Crystal	Symmetry	Method	Calculated bandgap [eV]
Mg2Si2P3Sb	C2, No. 5	r²SCAN0	2.42